compound	space group	theory	remark	result
monoclinic CoNiPd2	P2/m, monoclinic	GGA-PBEsol	-	magnetic moment per formula unit 3.30 μB
tetragonal VFe2Pd9	P4/mmm, tetragonal	r²SCAN	-	magnetic moment 10.6 μB/formula unit
triclinic KP2O5F	P1, triclinic	r²SCAN	-	magnetic moment 0.00 μB per formula unit
monoclinic BaCuSe2	P21/c, monoclinic	HSEsol	-	total magnetic moment per formula unit 0.00 μB
monoclinic Hf15SnGe16	Cm, monoclinic	r²SCAN	-	magnetic moment 0.00 μB/formula unit
orthorhombic HfPoS	Pnma, orthorhombic	r²SCAN	-	total magnetic moment 0.00 μB per formula unit
orthorhombic Sc2Mn4Si5	Ibam, orthorhombic	r²SCAN	-	net moment per formula unit 0.00 μB
orthorhombic BaYSnS	Cmcm, orthorhombic	r²SCAN	-	total spin moment per formula unit 0.00 μB
hexagonal Ti9Si2C8	P63/mmc, hexagonal	r²SCAN	-	total magnetic moment 0.00 μB per formula unit
cubic Ho3Tl	Pm-3m, cubic	r²SCAN	4f moments left out	net moment 1.65 μB/formula unit
tetragonal MgAl2GeSe2	I-4m2, tetragonal	r2SCAN+rVV10	-	net moment per formula unit 0.00 μB
AlMn	P4/mmm	GGA-PBEsol	not the ground state	net moment 0.00 μB/formula unit
monoclinic Ni5Pt2Ga2	C2/m, monoclinic	r²SCAN	-	total magnetic moment per formula unit 2.08 μB
TaNi3	P21/m	BLYP	-	total spin moment per formula unit 0.00 μB
rhombohedral Ge2SeS	R3m, rhombohedral	r2SCANh	-	net magnetic moment 0.00 μB per formula unit
cubic Ti2Pt6B	Fm-3m, cubic	MS2	another spin order may be lower	magnetic moment 2.62 μB per formula unit
monoclinic Ni2Pd6Te	C2/m, monoclinic	r²SCAN	-	magnetic moment 0.00 μB per formula unit
trigonal Hf3Ti2N4Cl2	P-3m1, trigonal	GGA-PBE	-	magnetic moment per formula unit 0.00 μB
rhombohedral GaTaO3	R3m, rhombohedral	r²SCAN	-	total magnetic moment 0.00 μB/formula unit
orthorhombic Sc3Mg2Tc	Cmmm, orthorhombic	revTPSS	-	total magnetic moment per formula unit 0.00 μB
monoclinic FeTi4S8	C2/m, monoclinic	r²SCAN	-	total spin moment 2.39 μB per formula unit
tetragonal Sr16ScRh7Ta8O48	I4/m, tetragonal	r2SCANh	-	magnetic moment 0.00 μB per formula unit
cubic Mn3Ge	Fm-3m, cubic	GGA-PBEsol	doubtful; another spin order may be lower	net magnetic moment 1.03 μB/formula unit
CrFe3Co4	Fmm2	r²SCAN	doubtful; another spin order may be lower	total magnetic moment 10.03 μB per formula unit